Compound & Symmetry & System & Functional & Remark & Result \\
\hline
intermetallic Ba$_{6}$Sr$_{5}$Mg & Immm, orthorhombic & - & DFT (r2SCAN) & - & minimum barium–magnesium bond distance d$_{min}$ 3.93 Å; minimum barium–strontium bond distance d$_{min}$ 4.09 Å \\
Co(0001) bonded to cubic perovskite-structured KMgF$_{3}$(110) & - & - & r2SCAN+rVV10 with HSE06 band edges & - & n-type SBH 3.38 eV \\
hafnium zirconium titanium telluride Hf$_{2}$ZrTiTe$_{8}$ & C2/m, monoclinic & 2D slab, 2L & r2SCAN+D3(BJ) & - & cleavage energy E$_{cl}$ 0.4 J m-2 \\
intermetallic Zr$_{3}$Ni$_{2}$Ru & P4/mmm, tetragonal & - & DFT (r2SCAN) & - & energy width ΔE of the hyperbolic window 0.00 eV; average interband ε₂ between 800 and 2500 nm 38 \\
Y$_{4}$CON$_{2}$ & I4/mmm, tetragonal & - & DFT (r2SCAN) & - & density of states at the Fermi energy 0.023 per eV per atom \\
Na$_{3}$La$_{9}$O$_{3}$(BO$_{3}$)$_{8}$ & P$\bar{6}$2m, hexagonal & - & DFT (r2SCAN) & - & E_above_hull 0.0 meV/atom; cohesive energy E$_{c}$ 6.73 eV atom⁻¹; density ρ 5.11 g/cm³ \\
IrPdSb & P21/m & - & DFT (r2SCAN) & metallic, and in good metals electrons carry most of the heat & bulk/shear modulus ratio 2.97; speed of longitudinal sound waves 4.06 km/s; sound velocity v$_{T}$ (shear mode) 1.96 km/s; v$_{m}$ 2.20 km/s; θ$_{Debye}$ 251 K; minimum lattice thermal conductivity 0.65 W/m-K \\
barium iridium phosphide BaIrP & Cmce, orthorhombic & - & DFT (r2SCAN) & - & lightness in the CIE L*a*b* color space 70; CIELAB a* -1; colour coordinate b* 3; chroma C* 3 \\
WH & P63/mmc & -4.5% biaxial strain in the (0001) plane & HISS+SOC & - & softest optical mode frequency at q = 0 (negative if unstable) 162.4 1/cm \\
NiCoLa$_{2}$C & P4/mmm & - & DFT (r2SCAN) & - & per-atom electron population of the occupied La(5d) states 2.2; occupied La 5d band center relative to the Fermi level -2.14 eV; per-atom electron population of the occupied La(4f) states 0.2; occupied La 4f band center relative to the Fermi level -1.60 eV; per-atom electron population of the occupied Co(3d) states 7.7; occupied Co 3d band center relative to the Fermi level -2.18 eV \\
TiNbTe4 & P2/m & - & r2SCAN+rVV10 & - & density of states at the Fermi energy 0.59 per eV per atom \\
plutonium ruthenium boride PuRu$_{3}$B$_{2}$ & P6/mmm, hexagonal & (0001) face, top layer PuB$_{2}$, then 3 Ru and, on the other side, top layer 3 Ru, then PuB$_{2}$ & DFT (r2SCAN) & - & averaged surface energy E$_{surf}$ 2.66 J m-2; mean tensile surface stress τ (in-plane average) 1.0 N/m \\